DFT results

According to r²SCAN+rVV10, CsTl3Br6 (space group P21/c) has a mean energy of the filled bromine 4p states measured from the valence band edge of -1.40 eV.

At the r²SCAN+rVV10 level, CaYAuTe3 (space group P21/m) shows a mean energy of the filled tellurium 5p states measured from the valence band edge of -2.69 eV.

According to r2SCAN meta-GGA, KCrP2S7 (space group C2) has a mean energy of the filled sulfur 3p states measured from the valence band edge of -2.51 eV.

At the r²SCAN+rVV10 level, cesium protactinium selenide (Cs2PaSe3) (space group C2/m) shows a mean energy of the filled selenium 4p states measured from the valence band edge of -2.66 eV.